First-principles data

According to r2SCAN+rVV10, Bi2NaRb4Cs in P-6m2 has an ε2^inter(3 eV) of 9.9 and an ε2^inter(5 eV) of 2.0.